First-principles data

According to r2SCAN+U, PtNiLi₄O₆ (C2, monoclinic) has a nearest neighbours (Ni–O) of 1.89 Å, a nearest neighbours (Pt–O) of 2.01 Å and a nearest neighbours (Li–O) of 2.03 Å. At the HSE06 level, RbKOHCl (P2₁/m, monoclinic) shows a theoretical band gap of 5.41 eV.